Calculations on a neutral Nb vacancy (V_Nb) in C2Nb2Ti (C2/c, No. 15) (Wyckoff 4e, x = 0, y = 0.43, z = 0.25, niobium-rich growth conditions) with DFT (r2SCAN) yield a formation energy before geometry optimization of 4.95 eV and a net magnetic moment change Δμ of 0.0 Bohr magnetons.
Calculations on a neutral S vacancy (V_S) in NbS2Sn (P63/mmc, No. 194) (under sulfur-rich conditions) with DFT (r2SCAN) yield a formation energy before geometry optimization of 3.90 eV and a net magnetic moment change Δμ of 0.0 Bohr magnetons.
Calculations on a neutral Co vacancy in Co3Al3Si4 (Im-3m) (Co-rich) with DFT (r2SCAN) yield a formation energy before geometry optimization of 2.63 eV and a net magnetic moment change Δμ of 0.0 Bohr magnetons.
With DFT (r2SCAN), we obtain for a neutral P vacancy (V_P) in BeGeP2 (I-42d, No. 122) (under phosphorus-rich conditions) a formation energy before geometry optimization of 3.33 eV and a net magnetic moment change Δμ of 1 Bohr magnetons.
Calculations on a neutral Te vacancy in Sc9Te2 (Cmc21) (site 8b at 0.25 0.37 0.99, Te-rich) with DFT (r2SCAN) yield a formation energy before geometry optimization of 4.33 eV and a net magnetic moment change Δμ of 0.9 Bohr magnetons.
With DFT (r2SCAN), we obtain for a neutral S vacancy (V_S) in CoNb3S6 (P6322, No. 182) (under sulfur-rich conditions) a formation energy before geometry optimization of 3.64 eV and a net magnetic moment change Δμ of 1 Bohr magnetons.
With DFT (r2SCAN), we obtain for a neutral Fe vacancy (V_Fe) in Fe13Ga3 (Amm2, No. 38) (Wyckoff 4e, x = 0.5, y = 0.25, z = 0.28, iron-rich growth conditions) a formation energy before geometry optimization of 1.28 eV and a net magnetic moment change Δμ of -2.7 Bohr magnetons.
Calculations on a neutral Lu vacancy (V_Lu) in Al8LuMn4 (I4/mmm, No. 139) (under lutetium-rich conditions) with DFT (r2SCAN) yield a formation energy before geometry optimization of 4.04 eV and a net magnetic moment change Δμ of 0.0 Bohr magnetons.